First-principles data

When Cd10SeSTe8 (Pm) is calculated with PBE+D4, the volume of the unit cell is 665.6 Å³ and the number of atoms in the cell is 20.

We ran MACE-MPA-0 (machine-learned potential) on Sn₂Ag₃Ni₃ (R3̄m, no. 166) and found that its cell volume V (hexagonal axes, 24 atoms) is 398.0 Å³.

We ran MACE-MPA-0 (machine-learned potential) on Y₃C₂ (R3̄m, no. 166) and found that its unit cell volume (hexagonal axes, 15 atoms) is 331.8 Å³.

When CoTi₃B₈ (P6/mmm, no. 191) is calculated with GGA-PBE, the cell volume V is 98.76 Å³, the number of formula units Z is 1 and the volume per atom is 8.230 Å³.

We ran PET-OMAD-S+D3(BJ) (machine-learned potential) on C12H14N4O6Zn (P-1) and found that its cell volume V is 340.9 Å³ and its number of atoms in the cell is 37.

We ran PET-OMat-S (machine-learned potential) on Zn₂Hg₂MgTe₅ (C2, no. 5) and found that its cell volume is 667.7 Å³ and its number of formula units Z is 2.

When AlCoTh (C2/m, no. 12) is calculated with GGA-PBEsol, the volume of the unit cell is 228.0 Å³, the number of formula units Z is 4 and the volume per atom is 19.00 Å³.

When palladium diphosphide (C2/c, no. 15) is calculated with SevenNet-l3i5 (machine-learned potential), the cell volume V is 205.8 Å³, the number of formula units Z is 4 and the volume per atom is 17.15 Å³.

When perovskite potassium magnesium fluoride (Pm3̄m, no. 221) is calculated with r²SCAN+rVV10, the unit cell volume (Z = 1) is 62.20 Å³.

We ran r2SCAN meta-GGA on Co2AsTe (P-6m2) and found that its cell volume V is 66.20 Å³ and its number of formula units Z is 1.

When B₂GaAl₂N₅ (I4̄m2, no. 119) is calculated with r2SCAN meta-GGA, the conventional cell volume (20 atoms) is 173.1 Å³ and the volume per atom is 8.654 Å³.

When NbTiS₃ (P3m1, no. 156) is calculated with r2SCAN meta-GGA, the cell volume V is 92.20 Å³ and the number of formula units Z is 1.

We ran r2SCAN meta-GGA on Sn₂MgY₂ (P4/mbm, no. 127) and found that its volume of the conventional unit cell (10 atoms) is 264.3 Å³ and its volume per atom is 26.43 Å³.

When CoAl3 (R-3m) is calculated with GGA-PBE, the volume of the unit cell (hexagonal axes) is 172.6 Å³ and the number of atoms in the cell is 12.

We ran DFT-LDA on MnVZr₂Ge₂ (P4̄m2, no. 115) and found that its cell volume V is 93.88 Å³, its number of atoms in the cell is 6 and its volume per atom is 15.65 Å³.

When NbPt (Amm2) is calculated with MACE-MPA-0 (machine-learned potential), the unit cell volume is 202.3 Å³ and the number of formula units Z is 6.